Computed values

Compound, Theory, Remark, ΦBn [eV], ΦBp [eV]
"Zr3Si2 on Si(111), with segregated Al", r2SCAN with HSE06 band edges, this method failed its lab check, 0.19, 0.93
AlGaN2 (000-1) with a HfZn2 overlayer, r2SCAN with HSE06 band edges, this method failed its lab check, 1.21, 2.97